When SiSSe in Cmmm (at 4 GPa) is calculated with r2SCAN+D3(BJ), the lowest optical phonon at the zone centre (negative if imaginary) is 66.79 cm⁻¹.